Simulation summary

CoRhTiSe4 (Cm) / r2SCAN (remark: elastically unstable) / elastic stiffness constant C11: 84.6 GPa / elastic stiffness constant C12: 15.7 GPa / elastic stiffness constant C13: 51.5 GPa / elastic stiffness constant C22: 133 GPa / elastic stiffness constant C23: 57.5 GPa / elastic stiffness constant C33: 149 GPa
Rb2KCu3Bi2 (R-3m) / HSE06 / theoretical lowest direct bandgap: 1.815 eV / median photon energy of the optical transitions: 3.505 eV
AlB2N3 (P-4m2), (001) in-plane biaxial strain of +1.5% / PBEsol (remark: without LO-TO splitting) / highest optical phonon frequency at Γ: 1127 cm⁻¹
CsCuS4 (P212121), phosphorus incorporated on the sulfur sublattice (P_{S}), 4a position with (x, y, z) = (0.15, 0.36, 0.85) / HSE06 / (+/0) level relative to the valence band maximum: 0.58 eV / (+/0) level's depth below the conduction band minimum: 2.26 eV / (0/-) level relative to the valence band maximum: 1.51 eV / (0/-) level's depth below the conduction band minimum: 1.33 eV
SrZr4Se8 (R-3m) / r2SCAN / plasma frequency: 2.7 eV / ⟨v_F²⟩^(1/2): 0.46 ×10⁶ m/s / electronic density of states N(E_F) for both spin directions: 0.38 per eV per atom / EPC constant λ: 0.48 / electron-phonon coupling parameter for transport: 0.75 / energy below which phonons contribute 50% of the transport coupling constant λ_tr: 9.5 meV
CsGdTe4 (P4/nbm) / r2SCAN with spin–orbit coupling / orbital magnetic moment of gadolinium with spins along [110]: 0.022 μB / orbital magnetic moment of gadolinium with spins along [1 −1 0]: 0.022 μB
MgMnGeO4 (Imma) / r2SCAN+U / minimum Ge–O interatomic distance: 1.85 angstrom / minimum Mg–O interatomic distance: 1.96 angstrom / minimum Mn–O interatomic distance: 2.12 angstrom
LiNbRhTl (F-43m) / vdW-DF-C09 / CBM effective mass: 0.32 m_0
(010)-oriented Li2HgAl2S5 surface (Cm) / r2SCAN / surface energy per unit area: 0.4 J m-2
SrZnTi2O6 (C2/c) / r2SCAN / Bader volume averaged over Sr sites: 17.5 Å3 / Bader volume averaged over Zn sites: 11.7 Å3 / Bader volume averaged over Ti sites: 7.9 Å3 / Bader volume averaged over O sites: 16.6 Å3
CsTiO2 (I-42d) / r2SCAN+U / K_0: 52 GPa
Zr5Pb3Si (P63/mcm), (10-10) surface / RPBE / E_ads(H) from RPBE: -0.80 eV
Rh2IrIn3 (Cmmm) / r2SCAN / avg. Bader charge (Rh): -0.66 e / avg. Bader charge (Ir): -0.99 e / avg. Bader charge (In): 0.77 e
Ni2PdSe4 (Fd-3m) / r2SCAN / imaginary part of the interband dielectric function at 3 eV: 11 / imaginary part of the interband dielectric function at 5 eV: 3.9
Ba7Pt(BO3)6 (R-3) / r2SCAN / pressure coefficient of the band gap dE_g/dP: 24.4 meV/GPa / theoretical band-gap deformation potential dE_g/d ln V: -1.71 eV / theoretical change in the smallest direct energy gap per unit volumetric strain: -1.80 eV / hydrostatic bulk modulus: 70.2 GPa
amorphous Ho2Mg2O5 on monolayer MoSe2 / r2SCAN with hybrid band edges (remark: a learned potential made the glass; this method failed its lab check; 4f levels left out) / conduction-band edge of the insulator above that of the semiconductor: 3.032 eV / valence-band edge of the semiconductor above that of the insulator: 0.902 eV
KMgI2Cl (P21/m) / r2SCAN+rVV10 / Mg quadrupolar coupling constant C_Q (absolute value): 5.40 MHz / frequency of the uppermost Mg NQR line: 1.60 MHz / EFG V_zz (Cl): 6.30 ×10²¹ V/m² / asymmetry parameter η of the Cl EFG tensor: 0.16 / Cl quadrupolar coupling constant C_Q (absolute value): 12.4 MHz / frequency of the uppermost Cl NQR line: 6.25 MHz
Na2NiH6 (Fm-3m) / r2SCAN / 3d orbital population per Ni atom (occupied states): 8.7 / occupied Ni 3d band center relative to the valence band maximum: -0.87 eV / 1s orbital population per H atom (occupied states): 1.3 / occupied H 1s band center relative to the valence band maximum: -1.47 eV
Zr2Pt9Sb (P4/mmm) / r2SCAN / theoretical E_g: 0.0 eV
Ta4ZnSiC2 (P-6m2) / r2SCAN / plasma frequency ω_p: 2.69 eV / RMS Fermi velocity: 3.45 ×10⁵ m/s / λ × ρ_0: 26.2 ×10⁻¹⁶ Ω m² / minimum plasma frequency: 2.62 eV / maximum Drude plasma frequency: 2.84 eV / electrical resistivity times electron mean free path (ρ·λ) for transport along the best axis: 24.7 ×10⁻¹⁶ Ω m²
(10-1)-oriented AgSeS2O8 surface (C2/m), O termination above 2 O / r2SCAN+rVV10 / displacement of surface oxygen atoms away from the middle of the slab: -0.17 angstrom
(11-20)-oriented lanthanum indium oxide surface (R-3) / r2SCAN / surface energy per unit area: 0.9 J m-2
Zn2Sn2As3N (C2), electrons / HSE06 with spin–orbit coupling / peak τ-scaled power factor σS²/τ at 300 K: 0.88 ×10¹⁰ W/(m K² s) / peak τ-scaled power factor σS²/τ at 600 K: 3.4 ×10¹⁰ W/(m K² s) / peak τ-scaled power factor σS²/τ at 900 K: 9.2 ×10¹⁰ W/(m K² s)
Nb4V3Mo4 (C2/m) / r2SCAN / 4d orbital population per Nb atom (occupied states): 4.3 / Nb 4d-band center vs. E_F (occupied states): -2.01 eV / 3d orbital population per V atom (occupied states): 3.8 / V 3d-band center vs. E_F (occupied states): -1.39 eV / 4d orbital population per Mo atom (occupied states): 5.3 / Mo 4d-band center vs. E_F (occupied states): -2.14 eV
Al2Ge2O7(100)/Lu2SiO5(11-1) / r2SCAN+rVV10 / ideal work of separation: 1.39 J m-2 / minimum interfacial distance: 1.73 angstrom / potential step due to the interface dipole: 1.14 eV
YPd6Si (P4/mmm) / PBEsol / enthalpy of formation: -0.7 eV per atom
CeTe2Br2 (C2/m) / HSE06 / theoretical E_g: 0.4 eV
ErAs(100)/MgAu(100) / r2SCAN+rVV10 / ideal work of separation: 1.48 J m-2 / minimum interfacial distance: 2.52 angstrom / ΔΦ (film relative to the substrate): -0.676 eV
barium zinc niobium oxide (P-3m1), zinc vacancy (V_{Zn}), at the allowed chemical potentials that minimize its formation energy / r2SCAN with HSE06 band edges / formation energy (charge +1, Fermi level at VBM): 2.38 eV / formation energy (charge -2, Fermi level at VBM): 5.56 eV
NaZnP (P4/nmm) / r2SCAN / m_e* in the ab plane: 0.19 m_0 / effective mass of electrons along the crystallographic c axis: 4.5 m_0
AlSi3 (Pmma) / r2SCAN / net magnetization: 0.0 Bohr magnetons per atom
NaAlI4 (I-4) / r2SCAN (remark: doubtful) / lattice constant c: 10.99 angstrom